Task: estimate the r2SCAN+rVV10 result for BaHI [P4/nmm, tetragonal].
Answer: net moment 0.00 μB/formula unit

Q: What does mTASK give for CsCl-type UAs?
A: The net moment is 2.99 μB/formula unit.